DFT results

Compound & Space group & Case & Method & Remark & Result \\
\hline
cubic AlCuNiTi & F$\bar{4}$3m & at 4 GPa & HSE & - & electronic density of states near the Fermi level (within about 0.2 eV) 0.316 states/eV per atom; mean carrier speed at the Fermi energy 4.362 10⁵ m/s \\
orthorhombic SnW$_{3}$Mn$_{2}$ & Cmmm & - & PBEsol+SOC & doubtful: the result may owe much to the strain of another method's geometry & electronic density of states near the Fermi level (within about 0.2 eV) 0.839 states/eV per atom; maximum local spin moment 1.429 Bohr magnetons; largest orbital moment magnitude on any atom 0.026 Bohr magnetons \\
hexagonal W & P6/mmm & - & r2SCAN+SOC & - & electronic density of states near the Fermi level (within about 0.2 eV) 1.133 states/eV per atom \\
tetragonal Zn$_{4}$CoHf$_{5}$ & P4/mmm & (110) face, 9.1 Å film & v2-sregTM & - & electronic density of states near the Fermi level (within about 0.2 eV) 0.872 states/eV per atom \\